First-principles data

1. CuAu-ordered Ga$_{0.5}$Al$_{0.5}$As: LDA unit-cell volume (4 atoms) 89.09 Å³
2. tetragonal Pd2 Si2 Y1 (I4/mmm): r2SCAN+rVV10 unit cell volume (10 atoms) 168.1 Å³
3. monoclinic Br5 Ce1 Y1 (P2$_1$/m): r2SCAN+rVV10 volume of the conventional unit cell (Z = 2) 420.0 Å³, volume per atom 30.00 Å³
4. beta-BiI: rev-vdW-DF2 unit cell volume (16 atoms) 649.0 Å³
5. C15 LaAl$_2$: PET-OMat-S (machine-learned potential) volume of the conventional unit cell 542.0 Å³, number of atoms in the cell 24
6. monoclinic P2 Se6 Tb1 Tl1 (P2$_1$): r2SCAN+rVV10 unit-cell volume (20 atoms) 518.0 Å³
7. orthorhombic Al3 As2 Ga1 P2 (Pmm2): GFN1-xTB (tight binding) unit-cell volume (8 atoms) 174.7 Å³
8. ScYO3 (P3m1): PBE conventional cell volume (Z = 1) 62.91 Å³
9. Mg2BN2H (C2/m): r2SCAN cell volume V (Z = 2) 195.6 Å³
10. hexagonal Cu1 Na1 S1 (P6$_3$/mmc): PBEsol unit cell volume (Z = 2) 105.0 Å³
11. tetragonal Al4 Pt1 Sn1 (P4/mmm): mBEEF cell volume V (6 atoms) 117.1 Å³
12. orthorhombic Ag1 Al3 Ni1 Rh1 (Amm2): MACE-MPA-0 (machine-learned potential) unit cell volume (Z = 2) 167.0 Å³
13. trigonal Al1 Cr1 Ge11 Ru11 (P3): r2SCAN cell volume 342.0 Å³, number of formula units Z 1
14. W: r2SCAN unit-cell volume (2 atoms) 31.42 Å³, volume per atom 15.71 Å³
15. tetragonal Ca1 Fr2 H4 (I4/mmm): r2SCAN unit cell volume 339.4 Å³, number of atoms in the cell 14
16. hexagonal In1 Pd5 (P$\bar{6}$2m): vdW-DF3-opt1 cell volume 92.88 Å³, number of formula units Z 1, volume per atom 15.48 Å³
17. C15 LuFe$_2$: r2SCANh conventional cell volume 392.4 Å³, number of atoms in the cell 24
18. orthorhombic Ge1 Si1 Te1 (Cmcm): r2SCAN+D4 unit cell volume (12 atoms) 323.6 Å³
19. tetragonal ordered In$_{0.5}$Ga$_{0.5}$S (I4/mcm): r2SCAN unit cell volume 367.9 Å³, number of atoms in the cell 16, volume per atom 23.00 Å³
20. Na2Sn3F8 (P1): r2SCAN volume of the conventional unit cell 226.1 Å³, number of atoms in the cell 13
21. hexagonal Ni3 Pr7 (P6$_3$mc): r2SCAN unit cell volume (20 atoms) 554.6 Å³
22. monoclinic Hg2 Pb4 Se3 Te3 (Cm): LDA unit cell volume 666.7 Å³, number of formula units Z 2
23. rhombohedral Li1 Rh1 S1 Se1 (R3m): r2SCAN unit cell volume (hexagonal axes) 206.4 Å³, number of formula units Z 3, volume per atom 17.20 Å³
24. monoclinic O6 Pd2 Ti1 (C2/m): r2SCAN unit cell volume (18 atoms) 197.8 Å³, volume per atom 10.99 Å³